Task: estimate the r²SCAN result for the (110) surface of orthorhombic SrB4S7 (Pmn2_1) (S termination above Sr).
Answer: filled surface states above valence top 0.44 eV, empty surface states below conduction bottom 0.63 eV and tensile surface stress averaged over directions 0.0 N/m

Task: estimate the r²SCAN result for the (210) surface of rock-salt potassium hydride (a half-occupied layer of KH termination above KH).
Answer: filled surface states above valence top 0.33 eV and tensile surface stress averaged over directions 0.2 N/m

Task: estimate the r²SCAN result for the (100) surface of orthorhombic TcP3 (Pnma) (P termination above Tc).
Answer: filled surface states above valence top 0.11 eV and tensile surface stress averaged over directions 1.1 N/m

Q: What does r²SCAN give for the (10-10) surface of hexagonal Nd3CuSnS7 (P6_3) (a half-occupied layer of Cu termination above S) (remark: 4f levels left out)?
A: The filled surface states above valence top is 0.34 eV and the tensile surface stress averaged over directions is -0.2 N/m.